Calculated properties

r2SCAN run on PaCd2TlO6 (R3) finished: in-plane (ab) hole effective mass = 1.5 mₑ, mh* (∥ c) = 1.2 mₑ